Simulation summary

Calculations on Mg₄ZrN₄ (space group P4̄3m, No. 215) with PBE yield a cell volume (Z = 1) of 120.7 Å³ and a volume per atom of 13.41 Å³.
With PET-MAD-S 1.6+D3(BJ) (machine-learned potential), we obtain for LiBiCl4 (space group C2/m) a unit cell volume (12 atoms) of 305.9 Å³ and a volume per atom of 25.49 Å³.
Calculations on TaNb₃Ni₁₆Al₄ (space group P4̄3m, No. 215) with HSE06 yield a conventional cell volume of 291.0 Å³ and a number of formula units Z of 1.
Calculations on Ca₂ScUS₆ (space group P2₁/c, No. 14) with r2SCAN yield a volume of the unit cell (20 atoms) of 461.4 Å³ and a volume per atom of 23.07 Å³.
With PET-OMAD-S (machine-learned potential), we obtain for CsCdZn₃As₃ (space group Pmm2, No. 25) a cell volume (Z = 1) of 189.1 Å³.
With PBEsol, we obtain for LaS₂ (space group C2/m, No. 12) a cell volume V of 298.2 Å³ and a number of formula units Z of 4.
Calculations on LaIrIn₃ (space group I4mm, No. 107) with N12 yield a cell volume V (Z = 2) of 239.1 Å³.
Calculations on CsCl-type MnRh with MACE-MPA-0 (machine-learned potential) yield a volume of the conventional unit cell of 28.30 Å³ and a number of atoms in the cell of 2.
Calculations on NiCuAl3 (space group P3m1) with r2SCAN yield a conventional cell volume (5 atoms) of 69.95 Å³.
With r2SCAN, we obtain for Mo₂WSe₉ (space group P3̄m1, No. 164) a cell volume V (Z = 1) of 357.2 Å³.
With rev-vdW-DF2, we obtain for PdBrCl (space group P3m1, No. 156) a unit-cell volume of 232.4 Å³, a number of formula units Z of 3 and a volume per atom of 25.82 Å³.
With r2SCAN+rVV10, we obtain for CsAu₃P₂H₂ (space group P3̄m1, No. 164) a unit-cell volume (Z = 1) of 198.3 Å³.
Calculations on wadsleyite (Mg₂SiO₄) (space group Imma, No. 74) with rigid-ion Morse (force field) yield a cell volume V (Z = 8) of 553.3 Å³.
Calculations on B2 TiRu (space group Pm-3m) with LAK yield a unit cell volume (Z = 1) of 30.04 Å³.
With PBE+U, we obtain for CuGaSSe (space group Cc, No. 9) a volume of the unit cell (Z = 4) of 335.2 Å³.
Calculations on Ba2Bi2OSe4 (space group Pnma) with r2SCAN yield a unit cell volume (36 atoms) of 1113 Å³ and a volume per atom of 30.91 Å³.
Calculations on ceria (CeO₂) with r2SCAN+U yield a unit cell volume of 160.9 Å³ and a number of formula units Z of 4.
Calculations on AuCuSn₂ (space group P3̄1m, No. 162) with PBEsol yield a cell volume V of 245.4 Å³ and a number of atoms in the cell of 12.
With r2SCAN, we obtain for NaLi₂Br₃ (space group Cc, No. 9) a volume of the conventional unit cell (Z = 4) of 652.3 Å³.
With PET-OMat-S (machine-learned potential), we obtain for ZrMoSi (space group Pnma, No. 62) a unit-cell volume of 203.6 Å³ and a number of atoms in the cell of 12.
With PBE, we obtain for Sm₂MgGa₂ (space group P4/mbm, No. 127) a volume of the conventional unit cell of 247.7 Å³ and a number of formula units Z of 2.
Calculations on BaCaPb₂Ti₄O₁₂ (space group Amm2, No. 38) with PBE yield a cell volume of 551.5 Å³ and a number of atoms in the cell of 40.
Calculations on NbC (space group P6̄m2, No. 187) with LDA yield a unit cell volume of 22.16 Å³ and a number of atoms in the cell of 2.
With GFN1-xTB (tight binding), we obtain for In₄P₃Sb (space group R3m, No. 160) a unit cell volume (hexagonal axes) of 677.8 Å³ and a number of formula units Z of 3.